Calculated properties

Ag8Zn2Ga (C2/m)
functional: PET-OMat-S (machine-learned potential)
unit-cell volume: 377.8 Å³
number of formula units Z: 2